We ran GGA-PBEsol on monoclinic CsAg₃S₂ (space group No. 12) and found that its unit cell volume is 555.1 Å³, its number of formula units Z is 4 and its volume per atom is 23.13 Å³.

We ran GGA-PBE on cubic Ba₄TeS₃ (space group No. 221) and found that its unit cell volume (8 atoms) is 291.7 Å³.

When orthorhombic B₄Al₃Sb₄As₃ (space group No. 44) is calculated with PET-OMat-S (machine-learned potential), the unit cell volume (28 atoms) is 580.5 Å³ and the volume per atom is 20.73 Å³.

We ran r²SCAN on Sr4Hf2Ti2O11 (space group Pm) and found that its unit cell volume is 256.2 Å³, its number of formula units Z is 1 and its volume per atom is 13.48 Å³.

When Cu2Ag6In (space group Immm) is calculated with r²SCAN, the unit cell volume (18 atoms) is 297.4 Å³.

When Ti4H3 (space group I-43d) is calculated with r²SCAN, the unit cell volume is 309.4 Å³ and the number of atoms in the cell is 28.

We ran MACE-MPA-0 (machine-learned potential) on tetragonal Lu₄SiGe₃S₄ (space group No. 121) and found that its unit cell volume (24 atoms) is 459.6 Å³ and its volume per atom is 19.15 Å³.

We ran GGA-PBE on CsCl-type RuNb and found that its unit cell volume (2 atoms) is 31.99 Å³.

When orthorhombic InGa₂N₂As (space group No. 44) is calculated with PET-OMAD-S (machine-learned potential), the unit cell volume is 186.3 Å³ and the number of atoms in the cell is 12.

We ran r²SCAN on hexagonal TaMoSi (space group No. 189) and found that its unit cell volume (Z = 3) is 137.1 Å³ and its volume per atom is 15.23 Å³.

When orthorhombic VW₂MoSi₈ (space group No. 65) is calculated with GGA-PBEsol, the unit cell volume is 316.0 Å³ and the number of atoms in the cell is 24.

We ran r²SCAN on LiTiO2 (space group Imma) and found that its unit cell volume is 278.4 Å³ and its number of formula units Z is 8.